DFT results

r²SCAN run on KAc4AsTe4 in R-3m, no. 166 finished: unit-cell volume (hexagonal axes, Z = 3) = 1144 Å³
PET-OMAD-S (machine-learned potential) run on HfAu2 in I4/mmm, no. 139 finished: unit-cell volume (Z = 2) = 107.5 Å³
r2SCAN+rVV10 run on K2CaH2F2 in I4/mmm finished: unit-cell volume = 265.3 Å³, number of formula units Z = 2, volume per atom = 18.95 Å³
r2SCAN+rVV10 run on KAu2AsP2 in C2/c, no. 15 finished: unit-cell volume = 535.2 Å³, number of atoms in the cell = 24
r²SCAN run on ScAl2N3 in Cmc2_1, no. 36 finished: unit-cell volume (Z = 4) = 276.2 Å³
PBE0 run on Fe4O5 in Cmcm finished: unit-cell volume = 355.7 Å³, number of atoms in the cell = 36
rVV10 run on Ti2IClBr4 in Pm, no. 6 finished: unit-cell volume = 231.9 Å³, number of formula units Z = 1, volume per atom = 28.98 Å³
HSE06 run on KTiIO6 in P312 finished: unit-cell volume = 137.9 Å³, number of atoms in the cell = 9
optB88-vdW run on Tl2BaPtO4 in I-4m2, no. 119 finished: unit-cell volume = 286.4 Å³, number of formula units Z = 2
PBE+D3 run on VCo3 in P6_3/mmc, no. 194 finished: unit-cell volume = 252.0 Å³, number of atoms in the cell = 24
r²SCAN run on KNaSrSn in F-43m, no. 216 finished: unit-cell volume = 532.4 Å³, number of formula units Z = 4
PBEsol run on MgPb2SSe2 in Cmc2_1, no. 36 finished: unit-cell volume (Z = 4) = 633.4 Å³
r²SCAN run on Y2MnFe3S6 in C2/m, no. 12 finished: unit-cell volume = 431.3 Å³, number of atoms in the cell = 24
PET-OMat-S (machine-learned potential) run on Rh5Ni4 in I4/mmm, no. 139 finished: unit-cell volume (Z = 2) = 229.2 Å³
r²SCAN run on Ba2MgS2Br2 in I4/mmm finished: unit-cell volume = 412.2 Å³, number of formula units Z = 2
SevenNet-l3i5 (machine-learned potential) run on silver nitrate in R-3c, no. 167 finished: unit-cell volume (hexagonal axes) = 291.1 Å³, number of atoms in the cell = 30